Calculations on tripotassium hexafluoronickelate in P2$_1$/c, no. 14 with r2SCAN+U yield a unit-cell volume (Z = 2) of 316.4 Å³ and a volume per atom of 15.82 Å³.
With DFT (r2SCAN), we obtain for Nb$_3$Mn$_3$C in I4$_1$md, no. 109 a unit-cell volume (56 atoms) of 801.9 Å³ and a volume per atom of 14.32 Å³.
With r2SCAN+U, we obtain for YCu$_{31}$O$_{48}$ in R3, no. 146 a unit-cell volume (hexagonal axes) of 2294 Å³ and a number of atoms in the cell of 240.
Calculations on Li3BrI2 in I4/mmm with DFT (r2SCAN) yield a unit-cell volume (Z = 2) of 304.4 Å³.